Gd₂SiBr₂ (P3̄m1) | r2SCAN+rVV10 | Gd-site V_zz 1.91 ×10²¹ V/m² | quadrupole asymmetry parameter for gadolinium 0.13 | magnitude of the Gd quadrupole coupling constant 58.5 MHz | highest NQR transition frequency for Gd 29.3 MHz | Si-site V_zz -0.42 ×10²¹ V/m² | quadrupole asymmetry parameter for silicon 0.11
Y10Al3Bi3 (P-62m) | r2SCAN | Al-site V_zz 2.06 ×10²¹ V/m² | quadrupole asymmetry parameter for aluminum 0.26 | magnitude of the Al quadrupole coupling constant 7.30 MHz | highest NQR transition frequency for Al 2.16 MHz | Bi-site V_zz 24.8 ×10²¹ V/m² | quadrupole asymmetry parameter for bismuth 0.27
CaPtCuAl₅ (Imm2) | r2SCAN | Ca-site V_zz 3.20 ×10²¹ V/m² | quadrupole asymmetry parameter for calcium 0.13 | magnitude of the Ca quadrupole coupling constant 3.15 MHz | highest NQR transition frequency for Ca 0.674 MHz | Cu-site V_zz -0.38 ×10²¹ V/m²
Cs₂Rb₂PtO₄ (C2/m) | r2SCAN | Cs-site V_zz 15.4 ×10²¹ V/m² | quadrupole asymmetry parameter for cesium 0.67 | magnitude of the Cs quadrupole coupling constant 1.27 MHz | highest NQR transition frequency for Cs 0.260 MHz | Rb-site V_zz 7.91 ×10²¹ V/m² | quadrupole asymmetry parameter for rubidium 0.80
CaCuBi (P63/mmc) | r2SCAN+rVV10 | Ca-site V_zz 0.02 ×10²¹ V/m² | Cu-site V_zz 5.64 ×10²¹ V/m² | quadrupole asymmetry parameter for copper 0.00 | magnitude of the Cu quadrupole coupling constant 30.0 MHz | highest NQR transition frequency for Cu 15.0 MHz | Bi-site V_zz -14.4 ×10²¹ V/m²
Sr₃WN₃ (P6₃/m) | r2SCAN | Sr-site V_zz 3.96 ×10²¹ V/m² | quadrupole asymmetry parameter for strontium 0.25 | magnitude of the Sr quadrupole coupling constant 29.2 MHz | highest NQR transition frequency for Sr 4.85 MHz | W-site V_zz 78.6 ×10²¹ V/m² | quadrupole asymmetry parameter for tungsten 0.00
MnRhSn₄ (I422) | r2SCAN | Mn-site V_zz -2.45 ×10²¹ V/m² | quadrupole asymmetry parameter for manganese 0.00 | magnitude of the Mn quadrupole coupling constant 19.6 MHz | highest NQR transition frequency for Mn 5.88 MHz | Rh-site V_zz -5.10 ×10²¹ V/m² | quadrupole asymmetry parameter for rhodium 0.00
BaZrF6 (P21/c) | r2SCAN | Ba-site V_zz -6.98 ×10²¹ V/m² | quadrupole asymmetry parameter for barium 0.66 | magnitude of the Ba quadrupole coupling constant 39.8 MHz | highest NQR transition frequency for Ba 21.3 MHz | Zr-site V_zz -8.11 ×10²¹ V/m² | quadrupole asymmetry parameter for zirconium 0.89
Sr₂Ag₆Sn (P3̄m1) | r2SCAN | Sn-site V_zz 9.50 ×10²¹ V/m² | quadrupole asymmetry parameter for tin 0.00
orthorhombic Ti₃Sn | r2SCAN | Sn-site V_zz 2.34 ×10²¹ V/m² | quadrupole asymmetry parameter for tin 0.97
Sc₂ZrRh₃ (P4/mmm) | r2SCAN | Sc-site V_zz -0.19 ×10²¹ V/m² | quadrupole asymmetry parameter for scandium 0.00 | magnitude of the Sc quadrupole coupling constant 1.02 MHz | highest NQR transition frequency for Sc 0.219 MHz | Zr-site V_zz 0.55 ×10²¹ V/m² | quadrupole asymmetry parameter for zirconium 0.00
CsSbF₆ (R3̄m) | r2SCAN | Cs-site V_zz 4.62 ×10²¹ V/m² | quadrupole asymmetry parameter for cesium 0.00 | magnitude of the Cs quadrupole coupling constant 0.383 MHz | highest NQR transition frequency for Cs 0.082 MHz | Sb-site V_zz -1.41 ×10²¹ V/m² | quadrupole asymmetry parameter for antimony 0.00